Calculated properties

Task: estimate the RPBE result for the Ni6As7 (0001) surface [P-6m2, hexagonal].
Answer: energy of hydrogen adsorption with the revised Perdew–Burke–Ernzerhof (RPBE) functional 0.16 eV

Q: What does RPBE give for the Ni2Cu2Zn3Ge (01-18) surface [R-3m, rhombohedral] (remark: relaxed again to a volume 9% larger than its try's)?
A: The energy of hydrogen adsorption with the revised Perdew–Burke–Ernzerhof (RPBE) functional is -0.09 eV.